Within PET-OMat-S (machine-learned potential), Y₄SiPSe₂ (space group P2/m, no. 10) is found to have a unit cell volume of 193.0 Å³ and a number of atoms in the cell of 8.

hcp Zn (space group P6₃/mmc, no. 194) was studied in MACE-MPA-0 (machine-learned potential), where its unit cell volume equals 30.38 Å³ and its number of atoms in the cell equals 2.

Within MACE-MPA-0+D3(BJ) (machine-learned potential), Mg2SiO4 (space group Cmc21) is found to have a unit cell volume of 245.3 Å³, a number of formula units Z of 4 and a volume per atom of 8.762 Å³.

Within SevenNet-0 (machine-learned potential), Cd₄Bi₂O (space group I4/mmm, no. 139) (remark: doubtful: it relaxed to a cell whose proportions differ from the given one's by over 8%) is found to have a unit cell volume of 344.0 Å³ and a number of atoms in the cell of 14.

Ag₂IrWO₆ (space group P1̄, no. 2) was studied in DFT (r2SCAN), where its unit cell volume equals 271.2 Å³, its number of formula units Z equals 2 and its volume per atom equals 13.56 Å³.

ScHf₂ZrC₂N₂ (space group R3̄m, no. 166) was studied in DFT (r2SCAN), where its unit cell volume (hexagonal axes, 24 atoms) equals 291.6 Å³ and its volume per atom equals 12.15 Å³.

Within DFT-PBE, (H₃O)YF₄ (space group Cc, no. 9) is found to have a unit cell volume of 379.8 Å³, a number of formula units Z of 4 and a volume per atom of 10.55 Å³.

Within r2SCAN50, B1 ZnO is found to have a unit cell volume of 74.98 Å³, a number of atoms in the cell of 8 and a volume per atom of 9.373 Å³.